Simulation summary

r²SCAN run on Hf2ZrTi3N6 (C2/m, monoclinic) finished: 5d-projected electron count per Hf site in the occupied bands = 2.3, occupied Hf 5d band centre relative to E_F = -5.02 eV, 4d-projected electron count per Zr site in the occupied bands = 2.5, occupied Zr 4d band centre relative to E_F = -4.57 eV, 3d-projected electron count per Ti site in the occupied bands = 2.5, occupied Ti 3d band centre relative to E_F = -3.65 eV
r²SCAN run on Ti2VNiIr2Al2 (P-4m2) finished: EFG V_zz (Ti) = -0.30 ×10²¹ V/m², EFG asymmetry parameter η at the Ti site = 0.38, Ti quadrupolar coupling magnitude = 1.80 MHz, maximum titanium nuclear quadrupole resonance (NQR) frequency = 0.379 MHz, EFG V_zz (V) = 0.38 ×10²¹ V/m², EFG asymmetry parameter η at the V site = 0.09